Computed values

We ran r²SCAN on Ba2CoPO6 (Fm-3m) (spin-restricted) (remark: doubtful: the reference from which the result counts may be unsound) and found that its ΔE vs. the FM-initialized calculation is 1269 meV per Co atom.